First-principles data

AgSn3 (P-6m2) by optB88-vdW (remark: doubtful) -> average Fermi velocity 9.380 10⁵ m/s
NiGa (Pm-3m), same cell size and shape as RuGa by r2SCAN -> vt (polycrystal) 1.867 km/s, Debye temperature derived from elastic moduli 263.1 K
GaSi3P (Cc) by r2SCAN -> net magnetic moment μ 0.0 μB per atom
Mg2Ti2NbN5 (I4_1/a) by a learned potential, quasi-harmonic to first order, on a structure that the potential relaxed and DFT didn't -> average linear thermal expansion coefficient at 300 K (machine-learning potential) 8.6 ×10⁻⁶ K⁻¹, average linear CTE (300–1000 K, MLIP) 10.3 ×10⁻⁶ K⁻¹, Grüneisen parameter γ at 300 K (MLIP) 2.00, αV KT (300 K, ML potential) 6.12 MPa/K, axial thermal expansivity along a at T = 300 K using a machine-learned force field 8.1 ×10⁻⁶ K⁻¹, linear thermal expansivity parallel to b at T = 300 K (machine-learned force field) 8.1 ×10⁻⁶ K⁻¹
Hf4SiGe3O16 (P-43m) by PBEsol (remark: doubtful: it includes the strain energy of another functional's geometry) -> formation energy -2.5 eV/atom
SbI3, two-dimensional structure, under an in-plane biaxial strain of -0.8% by HSE06@PBE -> IP 6.5 eV
BaIr2P2 (I4/mmm) by PBE -> elastic shear modulus 49.3 GPa, tensile modulus 127 GPa
ScInAlN3 (P3m1) by LDA (remark: without LO-TO splitting) -> highest Γ-point phonon frequency 677 cm^-1